Task: estimate the r²SCAN+rVV10 with HSE06 band edges result for P63/mmc Ti3SiC2(0001) on P63mc CdS(10-10) (remark: this method failed a lab check: a barrier's change between two metals on one substrate).
Answer: electron Schottky barrier 0.55 eV and hole Schottky barrier 1.64 eV

Q: What does r²SCAN+U give for BaCe2O4 (space group Pnma)?
A: The Ba-projected mean phonon frequency is 99 cm-1, the Ce-projected mean phonon frequency is 137 cm-1 and the O-projected mean phonon frequency is 305 cm-1.

Task: estimate the HSE06 result for tetragonal ScAgAu (space group I4mm).
Answer: computed energy gap 0.00 eV

Task: estimate the r2SCAN result for tetragonal Y2ScMgN (space group P4/mmm).
Answer: 400–700 nm absorption cross section per volume of a sphere in water in the small-particle limit 17 μm²/μm³ and 700–1350 nm absorption cross section per volume of a sphere in water in the small-particle limit 6.9 μm²/μm³

Q: What does HSE06 give for the aluminum–lithium complex (Al_{Ga}–Li_{i}) in gallium nitride?
A: The binding energy of the complex for Al_{Ga}⁰ + Li_{i}⁺ -> (Al_{Ga}-Li_{i})⁺ (positive if bound) is 0.00 eV.

Q: What does r2SCAN give for a neutral barium monovacancy in tetragonal BaAg2GeS4 (space group I-42m) (Ba-rich regime)?
A: The defect formation energy is 5.74 eV.

Q: What does r2SCAN give for tetragonal Ta2VCo9 (space group P4/mmm)?
A: The bulk resistivity times mean free path along the axis where the product is largest is 27.5 ×10⁻¹⁶ Ω m² and the spin polarization of the current is -34 %.

Task: estimate the SevenNet-l3i5 (machine-learned potential) result for orthorhombic LaAuO3 (space group Ama2) (remark: without LO-TO splitting).
Answer: highest-frequency Γ mode without LO–TO splitting 587 cm-1

Q: What does r2SCAN give for hexagonal Zr2Co3Al (space group P6_3/mmc)?
A: The number of electrons in occupied 4d states per Zr atom is 3.2, the centre of gravity of the occupied Zr 4d states with respect to the Fermi energy is -2.30 eV, the number of electrons in occupied 3d states per Co atom is 7.8, the centre of gravity of the occupied Co 3d states with respect to the Fermi energy is -2.09 eV, the number of electrons in occupied 3p states per Al atom is 2.5 and the centre of gravity of the occupied Al 3p states with respect to the Fermi energy is -3.13 eV.

Q: What does r2SCAN give for monoclinic Ta6NbW2 (space group C2/m)?
A: The imaginary part of the interband dielectric function at 3 eV is 17 and the imaginary part of the interband dielectric function at 5 eV is 18.

Q: What does r2SCAN give for rhombohedral CaSc3Pd8 (space group R3m)?
A: The unscreened free-carrier plasma energy ħω_p is 3.33 eV, the ħω of the lowest plasmon is 8.58 eV, the plasmonic FOM (−Re ε/Im ε) at 633 nm is 0.17, the solar energy absorption of an opaque layer is 37 %, the T_lum (film thickness 10 nm) is 22 % and the spectral width of the hyperbolic regime is 0.00 eV.

Q: What does r2SCAN give for Ti4Ta2C5 (space group C2/m)?
A: The ΔEf is -0.96 eV atom⁻¹.

Q: What does r²SCAN+rVV10 and r²SCAN give for hexagonal potassium diselenide (space group P-62m)?
A: The position of the strongest Raman peak is 256 cm-1, the percent of the area under the Raman spectrum due to the strongest band is 67, the scattering efficiency of the strongest Raman-active phonon is 1700 ×10⁻⁹ per cm per sr, the Raman efficiency (total) is 2500 ×10⁻⁹ per cm per sr and the average electronic dielectric constant is 3.41.

Q: What does r2SCAN give for a (42-1)-oriented monoclinic La3Nb8O24 surface (space group C2/m)?
A: The surface energy is 1.06 J m⁻².

Q: What does r²SCAN+rVV10 shifted to the HSE06 gap give for Ba(SH)I (space group P63mc)?
A: The refractive index at 589 nm (E ⊥ c) is 1.91 and the real part of the refractive index for E ∥ c at 589 nm is 1.88.

Q: What does HSE06 give for rhombohedral VFeF6 (space group R-3)?
A: The lowest zone-center optical phonon frequency (negative if imaginary) is 84.42 cm-1.